Calculated properties

| Formula | Space group | Theory | K/μ | Speed of longitudinal sound waves [km s⁻¹] | Transverse acoustic velocity [km s⁻¹] | Mean sound velocity vm [km s⁻¹] | Debye temperature [K] | Glass limit of κ_lat [W/m-K] |
|---|---|---|---|---|---|---|---|---|
| chalcopyrite silver aluminum sulfide | - | DFT (r2SCAN) | 3.42 | 5.01 | 2.30 | 2.59 | 278 | 0.70 |
| Sr3CaRu2O9 | P2_1/c | DFT (r2SCAN) | 2.07 | 6.44 | 3.49 | 3.90 | 492 | 1.3 |